{"formula": "monoclinic Hg5I2", "sg": "C2/m", "xc": "r²SCAN", "cell volume V [Å³]": 467.6, "number of atoms in the cell": 14}
{"formula": "orthorhombic PtCu3", "sg": "Pmmm", "xc": "LDA", "unit cell volume (Z = 1) [Å³]": 47.80}
{"formula": "triclinic InPuSn2Br8", "sg": "P-1", "xc": "r2SCAN+U", "conventional cell volume [Å³]": 448.2, "number of formula units Z": 1}
{"formula": "trigonal LaHfSbO6", "sg": "P312", "xc": "r²SCAN", "cell volume (Z = 1) [Å³]": 129.2, "volume per atom [Å³]": 14.36}
{"formula": "monoclinic K2NaMnBr6", "sg": "P2_1/c", "xc": "r2SCAN+U", "conventional cell volume [Å³]": 613.2, "number of formula units Z": 2}
{"formula": "rhombohedral ZnGeN2 (zinc germanium dinitride)", "sg": "R3m", "xc": "vdW-DF2", "unit cell volume (hexagonal axes) [Å³]": 154.2, "number of formula units Z": 3}
{"formula": "YPd2Sb2", "sg": "P4/nmm", "xc": "GGA-PBE", "cell volume [Å³]": 225.1, "number of atoms in the cell": 10, "volume per atom [Å³]": 22.51}
{"formula": "orthorhombic La6Fe2In", "sg": "Immm", "xc": "r²SCAN", "conventional cell volume [Å³]": 1101, "number of formula units Z": 4}
{"formula": "tetragonal Ba2ZrPbO6", "sg": "I4/m", "xc": "r²SCAN", "volume of the unit cell (20 atoms) [Å³]": 306.0}
{"formula": "orthorhombic SrMgPdSi2", "sg": "F222", "xc": "HSE", "unit cell volume [Å³]": 394.7, "number of atoms in the cell": 20}
{"formula": "tetragonal CeTi2Ge2Sb", "sg": "P4mm", "xc": "MACE-MPA-0 (machine-learned potential)", "unit-cell volume (6 atoms) [Å³]": 128.3}
{"formula": "monoclinic ordered Ba0.5Sr1.5MgSbAs", "sg": "Cm", "xc": "LDA", "unit-cell volume [Å³]": 613.1, "number of atoms in the cell": 20}
{"formula": "tetragonal CaLa2SnN", "sg": "P4/mmm", "xc": "r²SCAN", "volume of the conventional unit cell (Z = 1) [Å³]": 128.4, "volume per atom [Å³]": 25.69}
{"formula": "cubic ZrPdNiGa", "sg": "F-43m", "xc": "HSEsol", "unit cell volume (16 atoms) [Å³]": 238.2}
{"formula": "orthorhombic Pd2Hg", "sg": "Pnma", "xc": "r2SCAN+rVV10", "volume of the unit cell [Å³]": 196.1, "number of formula units Z": 4}
{"formula": "Hf9Re4Sn", "sg": "P63/mmc", "xc": "r²SCAN", "conventional cell volume (28 atoms) [Å³]": 569.5, "volume per atom [Å³]": 20.34}
{"formula": "MgCd2Zn3O6", "sg": "P31m", "xc": "r²SCAN", "unit cell volume (Z = 1) [Å³]": 158.0}
{"formula": "tetragonal LiLuC", "sg": "P4/nmm", "xc": "r²SCAN", "unit cell volume (Z = 2) [Å³]": 76.38}
{"formula": "UAuBi2", "sg": "P4/nmm", "xc": "r²SCAN", "conventional cell volume (8 atoms) [Å³]": 214.6, "volume per atom [Å³]": 26.82}
{"formula": "tetragonal SrZnSbF", "sg": "P4/nmm", "xc": "r²SCAN", "unit cell volume [Å³]": 174.7, "number of formula units Z": 2, "volume per atom [Å³]": 21.84}
{"formula": "orthorhombic Mg2InSn3", "sg": "Cmmm", "xc": "r²SCAN", "unit-cell volume [Å³]": 295.4, "number of atoms in the cell": 12}
{"formula": "orthorhombic SnSi2O6", "sg": "C222", "xc": "GGA-PBEsol", "unit cell volume [Å³]": 292.7, "number of atoms in the cell": 18, "volume per atom [Å³]": 16.26}
{"formula": "orthorhombic TiTa5NiPt", "sg": "Pmm2", "xc": "PET-OMat-S (machine-learned potential)", "unit-cell volume (8 atoms) [Å³]": 133.9, "volume per atom [Å³]": 16.73}
{"formula": "cubic Ba2ScZrO6", "sg": "Fm-3m", "xc": "SevenNet-l3i5 (machine-learned potential)", "unit cell volume [Å³]": 607.5, "number of formula units Z": 4}